Calculated properties

Al on Ga's site next to B on Ga's site in wurtzite GaN in P63mc was studied in HSE06, where its total magnetic moment in charge state +1 equals 1 μ_B and its total magnetic moment in charge state 0 equals 0 μ_B. Within r²SCAN+rVV10 shifted to the HSE06 gap, C4H16I4N2O2Pb in P2_1/c is found to have a refractive index n (λ → ∞) of 2.04, an optical permittivity ε_opt of 4.18, an index of refraction at 589 nm of 2.20, a long-wavelength birefringence of 0.054, a birefringence at 589 nm of 0.124 and an E_onset (direct absorption, α = 1/μm) of 2.61 eV. YCdSnSbO7 in Imma was studied in r2SCAN, where its net magnetization equals 0.00 μ_B/atom. Within PET-OMat-S (machine-learned potential), Fe3Co3Pd in I4mm is found to have a volume of 12.1 Å³ per atom. Ba2PrSbO6 in R-3 was studied in HSE06 (remark: 4f levels left out), where its calculated min. direct gap equals 5.79 eV and its calculated E_gap with SO coupling equals 5.70 eV. Within r²SCAN+rVV10, CsGaSe2-mC64 in C2/c is found to have a ΔE_hull of 0.0 meV atom⁻¹, a cohesive energy per atom of 3.49 eV per atom and a ρ of 4.75 g/cm^3. Within SevenNet-0 (machine-learned potential), MoPd3 in I4/mmm is found to have a K0 of 195 GPa. Dy2CuO4 in I4/mmm was studied in PBEsol+DMFT, where its long-time d-shell moment in the paramagnet (maximum over sites) equals 0.232 μ_B, its max. d-shell μ_inst equals 0.797 μ_B and its mass enhancement factor equals 2.065.